DFT results

[r2SCAN] Na2Mn2SnS6 [C2/m, no. 12]: absolute value of the nuclear quadrupole coupling constant of manganese = 7.26 MHz, highest Mn NQR frequency = 2.16 MHz, electric field gradient (EFG) V_zz at tin nuclei = 10.4 ×10²¹ V/m², η of the EFG at Sn = 0.20
[r2SCAN] ScGa [Pm-3m, no. 221]: interband contribution to ε_2 at 3 eV = 16, interband contribution to ε_2 at 5 eV = 9.0
[PBEsol+SOC] Rb2CuNiCl6 [P-3m1, no. 164], (0001) in-plane biaxial strain of +2% (remark: doubtful: the average over energy may be far from the value at the Fermi level itself, and can even change the other way): DOS near E_F (about ±0.2 eV) = 0.549 states/eV per atom
[HISS+SOC] MgY3C [Pm-3m], +3% uniaxial strain along [110]: DOS near E_F (about ±0.2 eV) = 0.759 states/eV per atom, energy relative to the unstrained structure = 8.610 meV atom⁻¹, longitudinal stress in uniaxial tension (+) or compression (−) = 3.548 GPa